Crystal & Symmetry & Method & Remark & Result \\
\hline
Al2InP2As & No. 119 & r²SCAN & - & unit-cell volume 274.7 Å³; number of atoms in the cell 12 \\
Cu2CdSnO4 & P-31m & MACE-MPA-0 (machine-learned potential) & - & unit-cell volume (Z = 3) 347.7 Å³; volume per atom 14.49 Å³ \\
K6CSe & No. 166 & AM05 & - & unit-cell volume (hexagonal axes, Z = 3) 998.7 Å³ \\
Ru5TiSi4 & No. 166 & r²SCAN & - & unit-cell volume (hexagonal axes) 381.0 Å³; number of atoms in the cell 30; volume per atom 12.70 Å³ \\
CdNaCsS2 & No. 119 & PBEsol+D3 & - & unit-cell volume (Z = 2) 265.5 Å³ \\
HfSiO4 & No. 109 & DFT-LDA & - & unit-cell volume 238.1 Å³; number of atoms in the cell 24 \\
Ti2Ni2GePt & No. 31 & SevenNet-l3i5 (machine-learned potential) & doubtful: it relaxed to a cell whose proportions differ from the given one's by over 8% & unit-cell volume 171.7 Å³; number of formula units Z 2 \\
face-centered cubic Rh & - & optB88-vdW & - & unit-cell volume (4 atoms) 56.40 Å³; volume per atom 14.10 Å³ \\
rock-salt GaN & No. 225 & r²SCAN & - & unit-cell volume (8 atoms) 74.96 Å³; volume per atom 9.370 Å³ \\
In2CuAgSe2S2 & No. 1 & HSE & - & unit-cell volume 197.9 Å³; number of formula units Z 1; volume per atom 24.74 Å³ \\
Cr6Se2S7 & No. 29 & r²SCAN+rVV10 & - & unit-cell volume 1033 Å³; number of atoms in the cell 60 \\
Al2Ga6P7As & No. 156 & GGA-PBEsol & - & unit-cell volume 327.6 Å³; number of atoms in the cell 16 \\
GaPtRh2 & No. 123 & HSE & - & unit-cell volume 56.18 Å³; number of formula units Z 1 \\
Cd3Tm & No. 63 & r²SCAN & - & unit-cell volume (Z = 4) 362.2 Å³ \\
PbZn2GeAs4 & No. 5 & r²SCAN & - & unit-cell volume 393.4 Å³; number of atoms in the cell 16 \\
CoAs & P63/mmc & r²SCAN & - & unit-cell volume 53.79 Å³; number of formula units Z 2; volume per atom 13.45 Å³ \\